formula  space group  case  method  surface ionisation energy [eV]
MnSb2O6  P-31m  (0001) surface, ending in half a plane of Mn over 3 O, from the bulk band edges  r²SCAN+U  6.6